DFT results

compound  symmetry  functional  result
K3BP2  C2/c  HSE06+D3  volume of the unit cell 648.7 Å³; number of formula units Z 4; volume per atom 27.03 Å³
monoclinic Sr2ScV2O9  Pm, No. 6  r²SCAN+U  unit cell volume 397.0 Å³; number of atoms in the cell 28
monoclinic Th5PSe4  C2/m, No. 12  r2SCAN  unit cell volume 521.4 Å³; number of formula units Z 2
CaF2  Fm-3m  PBE  unit cell volume 166.9 Å³; number of atoms in the cell 12
monoclinic Ca2WN2  C2/m, No. 12  PET-MAD-S 1.6 (machine-learned potential)  unit cell volume (20 atoms) 325.9 Å³; volume per atom 16.29 Å³
CsNa2SbSe4  I-42m  HSE06  cell volume (16 atoms) 549.7 Å³
In3Ga2As2Sb3  Cm  PET-OMAD-S (machine-learned potential)  unit cell volume 590.0 Å³; number of atoms in the cell 20
monoclinic Ga2ScAl3N4P2  Cm, No. 8  PBEsol  conventional cell volume 342.9 Å³; number of formula units Z 2
tetragonal ZnSnO2  P4/nmm, No. 129  LDA  unit cell volume (8 atoms) 111.8 Å³
monoclinic BaSr2Pb3SeS5  Cm, No. 8  PET-MAD-S 1.6 (machine-learned potential)  unit-cell volume (Z = 2) 688.2 Å³
hexagonal Zr3Hf3GeSi2  P-62m, No. 189  r2SCAN  unit cell volume 175.1 Å³; number of atoms in the cell 9
tetragonal PtIn2  I4/mcm, No. 140  HSE06  unit cell volume 246.1 Å³; number of atoms in the cell 12; volume per atom 20.50 Å³
orthorhombic Cu4CdHgSn2Te8  Amm2, No. 38  r2SCAN  volume of the conventional unit cell 968.9 Å³; number of formula units Z 2; volume per atom 30.28 Å³
rhombohedral Y2VCu3  R-3m, No. 166  HSE06  volume of the unit cell (hexagonal axes, 18 atoms) 335.9 Å³
cubic WCo2  Fd-3m, No. 227  EAM (force field)  unit cell volume 308.1 Å³; number of atoms in the cell 24
monoclinic Mg2Pd3  C2/m, No. 12  r2SCAN  unit cell volume 308.6 Å³; number of formula units Z 4; volume per atom 15.43 Å³